First-principles data

Compound, Space group, Functional, L* (CIELAB colour), CIELAB a*, CIELAB yellow-blue coordinate b*, C*
orthorhombic V12IrSi3, "Pmmm, orthorhombic", r2SCAN, 83, 0.00, 2, 2
tetragonal LaRu2As2, "I4/mmm, tetragonal", r2SCAN, 74, -5, 2, 5